Computed values

Compound & Space group & Method & Remark & Result & measured \\
\hline
C$_{12}$H$_{15}$NO$_{8}$S & P2$_{1}$ & r2SCAN+rVV10 & - & hull distance 269 meV/atom; cohesive energy E$_{c}$ 4.70 eV atom⁻¹; mass density 1.62 g/cc & - \\
LiTa3O8 & P21/c & r2SCAN meta-GGA & - & hull distance 0.0 meV/atom; cohesive energy E$_{c}$ 7.06 eV atom⁻¹; mass density 8.20 g/cc; energy of formation including the spin-orbit interaction -3.037 eV atom⁻¹ & - \\
KPbPuCl6 & P42nm & r2SCAN+rVV10 & - & hull distance 84 meV/atom; cohesive energy E$_{c}$ 3.79 eV atom⁻¹; mass density 3.94 g/cc; energy of formation including the spin-orbit interaction -2.005 eV atom⁻¹ & - \\
WSnCu$_{6}$Se$_{8}$ & F$\bar{4}$3m & r2SCAN meta-GGA & - & hull distance 0.0 meV/atom; cohesive energy E$_{c}$ 3.80 eV atom⁻¹; mass density 6.07 g/cc; energy of formation including the spin-orbit interaction -0.369 eV atom⁻¹ & - \\
RhK$_{3}$Cl$_{6}$ & P2$_{1}$/c & r2SCAN+rVV10 & - & hull distance 0.0 meV/atom; cohesive energy E$_{c}$ 3.43 eV atom⁻¹; mass density 2.81 g/cc & - \\
Rb2BiInTe4 & I-42m & r2SCAN+rVV10 & - & hull distance 51 meV/atom; cohesive energy E$_{c}$ 2.87 eV atom⁻¹; mass density 5.61 g/cc; energy of formation including the spin-orbit interaction -0.737 eV atom⁻¹ & - \\
Cu$_{3}$Er$_{2}$RbSe$_{5}$ & Cmcm & r2SCAN meta-GGA & 4f levels left out & hull distance 1 meV/atom; mass density 6.68 g/cc & - \\
Cs$_{3}$GeCl$_{7}$ & P4/mbm & r2SCAN+rVV10 & - & hull distance 33 meV/atom; cohesive energy E$_{c}$ 3.24 eV atom⁻¹; mass density 3.47 g/cc & - \\
NpPbCs$_{2}$S$_{4}$ & P2/m & r2SCAN+rVV10 & - & hull distance 0.0 meV/atom; cohesive energy E$_{c}$ 4.22 eV atom⁻¹; mass density 5.69 g/cc; energy of formation including the spin-orbit interaction -1.451 eV atom⁻¹ & - \\
MoV$_{3}$O$_{6}$ & R3 & r2SCAN+U & - & hull distance 14 meV/atom; mass density 5.40 g/cc & - \\
Ba$_{2}$TeBr$_{2}$ & P$\bar{3}$m1 & r2SCAN+rVV10 & - & hull distance 32 meV/atom; cohesive energy E$_{c}$ 4.33 eV atom⁻¹; mass density 4.70 g/cc; energy of formation including the spin-orbit interaction -2.342 eV atom⁻¹ & - \\
Bi$_{2}$OS$_{2}$ & C2/m & r2SCAN+rVV10 & - & hull distance 56 meV/atom; cohesive energy E$_{c}$ 3.55 eV atom⁻¹; mass density 7.11 g/cc; energy of formation including the spin-orbit interaction -0.597 eV atom⁻¹ & - \\
Ag2GaAlO4 & P-3m1 & r2SCAN meta-GGA & - & hull distance 8 meV/atom; cohesive energy E$_{c}$ 4.74 eV atom⁻¹; mass density 6.80 g/cc & - \\
La2Mo3O12 & C2/c & r2SCAN meta-GGA & - & hull distance 0.0 meV/atom; cohesive energy E$_{c}$ 6.20 eV atom⁻¹; mass density 4.87 g/cc & density = 4.77 g/cm³ (given as specific gravity) \\
SnNp$_{2}$Rb$_{2}$Se$_{6}$ & C2/m & r2SCAN+rVV10 & - & hull distance 31 meV/atom; cohesive energy E$_{c}$ 4.24 eV atom⁻¹; mass density 5.56 g/cc; energy of formation including the spin-orbit interaction -1.401 eV atom⁻¹ & - \\
C$_{8}$H$_{20}$Cl$_{3}$NPd & C2/m & r2SCAN+rVV10 & - & hull distance 72 meV/atom; cohesive energy E$_{c}$ 3.96 eV atom⁻¹; mass density 1.73 g/cc & - \\
Sr6YAl(BO3)6 & R-3 & r2SCAN meta-GGA & - & hull distance 0.0 meV/atom; cohesive energy E$_{c}$ 6.49 eV atom⁻¹; mass density 4.25 g/cc & - \\
YTa(PO4)2(SO4) & Cc & r2SCAN meta-GGA & - & hull distance 36 meV/atom; cohesive energy E$_{c}$ 5.88 eV atom⁻¹; mass density 3.52 g/cc; energy of formation including the spin-orbit interaction -2.591 eV atom⁻¹ & - \\
SnInAgSe$_{4}$ & Imma & r2SCAN+rVV10 & - & hull distance 0.0 meV/atom; cohesive energy E$_{c}$ 3.35 eV atom⁻¹; mass density 6.06 g/cc; energy of formation including the spin-orbit interaction -0.472 eV atom⁻¹ & - \\
Bi$_{2}$HgRb$_{4}$ & R$\bar{3}$m & r2SCAN+rVV10 & - & hull distance 0.0 meV/atom; cohesive energy E$_{c}$ 1.78 eV atom⁻¹; mass density 4.54 g/cc; energy of formation including the spin-orbit interaction -0.489 eV atom⁻¹ & - \\
Ag3SbS4 & I-42m & r2SCAN meta-GGA & - & hull distance 14 meV/atom; cohesive energy E$_{c}$ 3.05 eV atom⁻¹; mass density 4.91 g/cc; energy of formation including the spin-orbit interaction -0.173 eV atom⁻¹ & - \\
MgPa$_{2}$Ca$_{3}$As$_{6}$ & C2/m & r2SCAN+rVV10 & - & hull distance 34 meV/atom; cohesive energy E$_{c}$ 4.66 eV atom⁻¹; mass density 5.84 g/cc; energy of formation including the spin-orbit interaction -1.297 eV atom⁻¹ & - \\
NbEuBa$_{2}$O$_{6}$ & Fm$\bar{3}$m & r2SCAN meta-GGA & - & hull distance 7 meV/atom; cohesive energy E$_{c}$ 6.15 eV atom⁻¹; mass density 6.57 g/cc & density = 6.75 g/cm³ \\
UCuCl$_{6}$ & C2/m & r2SCAN+rVV10 & - & hull distance 19 meV/atom; cohesive energy E$_{c}$ 3.91 eV atom⁻¹; mass density 4.29 g/cc; energy of formation including the spin-orbit interaction -1.676 eV atom⁻¹ & - \\
Zn$_{2}$CoY$_{8}$ & Cm & r2SCAN meta-GGA & - & hull distance 112 meV/atom; cohesive energy E$_{c}$ 3.75 eV atom⁻¹; mass density 4.96 g/cc & - \\
Fr2KMn2F7 & I4/mmm & r2SCAN+U & - & hull distance 4 meV/atom; mass density 5.54 g/cc; energy of formation including the spin-orbit interaction -2.979 eV atom⁻¹ & - \\
Sr2BiAlTe5 & Cmc21 & r2SCAN+rVV10 & - & hull distance 17 meV/atom; cohesive energy E$_{c}$ 3.65 eV atom⁻¹; mass density 5.77 g/cc; energy of formation including the spin-orbit interaction -1.094 eV atom⁻¹ & - \\
ZrCu$_{3}$Cs$_{2}$F$_{12}$ & R$\bar{3}$m & r2SCAN meta-GGA & - & hull distance 3 meV/atom; cohesive energy E$_{c}$ 4.39 eV atom⁻¹; mass density 4.26 g/cc & - \\
NaIn5S8 & F-43m & r2SCAN meta-GGA & - & hull distance 21 meV/atom; cohesive energy E$_{c}$ 3.46 eV atom⁻¹; mass density 4.30 g/cc & - \\
Pu$_{2}$LiK$_{3}$O$_{6}$ & C2/m & r2SCAN meta-GGA & - & hull distance 38 meV/atom; cohesive energy E$_{c}$ 4.88 eV atom⁻¹; mass density 6.16 g/cc; energy of formation including the spin-orbit interaction -2.593 eV atom⁻¹ & - \\
Pb$_{4}$AuRb$_{3}$ & Pmmn & r2SCAN meta-GGA & - & hull distance 0.0 meV/atom; cohesive energy E$_{c}$ 2.48 eV atom⁻¹; mass density 6.41 g/cc; energy of formation including the spin-orbit interaction -0.380 eV atom⁻¹ & - \\
ordered CsTe$_{0.5}$S$_{0.5}$ & Pnma & r2SCAN+rVV10 & - & hull distance 0.0 meV/atom; cohesive energy E$_{c}$ 2.92 eV atom⁻¹; mass density 4.39 g/cc; energy of formation including the spin-orbit interaction -1.133 eV atom⁻¹ & - \\